## orthorhombic Pd4Cu3Ga (Cmmm, orthorhombic), Cmmm order with 42% unlike pairs
r2SCAN results
remark: doubtful: it includes the strain energy of another functional's geometry
energy relative to the ordered I4/mmm structure: 5.630 meV/atom